cubic W₂HfO₈ by DFT-r2SCAN → largest component of the Pockels tensor 0.29 pm/V, max. electro-optic FOM (n³r) 1.77 pm/V, maximum electro-optic figure of merit n³r/ε (ε along the field) 0.17 pm/V, refraction index 1.819
HgBeTe2 (space group Cm) by r2SCAN and r2SCAN+rVV10 → largest component of the Pockels tensor 10.0 pm/V, max. electro-optic FOM (n³r) 300 pm/V, maximum electro-optic figure of merit n³r/ε (ε along the field) 19.4 pm/V
lecontite (NH₄NaSO₄·2H₂O) by r2SCAN and r2SCAN+rVV10 → largest component of the Pockels tensor 0.77 pm/V, max. electro-optic FOM (n³r) 2.47 pm/V, maximum electro-optic figure of merit n³r/ε (ε along the field) 0.50 pm/V
Ga₂Li₂GeS₆ (space group No. 43) by DFT-r2SCAN → largest component of the Pockels tensor 2.35 pm/V, max. electro-optic FOM (n³r) 23.1 pm/V, maximum electro-optic figure of merit n³r/ε (ε along the field) 2.50 pm/V
SbB₃O₆ (space group No. 5) by DFT-r2SCAN → largest component of the Pockels tensor 6.38 pm/V, max. electro-optic FOM (n³r) 38.4 pm/V, maximum electro-optic figure of merit n³r/ε (ε along the field) 3.77 pm/V
ZrGaSbO₆ (space group No. 102) by DFT-r2SCAN → largest component of the Pockels tensor 0.93 pm/V, max. electro-optic FOM (n³r) 9.20 pm/V, maximum electro-optic figure of merit n³r/ε (ε along the field) 0.60 pm/V
HgLiPO₄ (space group No. 113) by DFT-r2SCAN → largest component of the Pockels tensor 2.62 pm/V, max. electro-optic FOM (n³r) 15.2 pm/V, maximum electro-optic figure of merit n³r/ε (ε along the field) 1.79 pm/V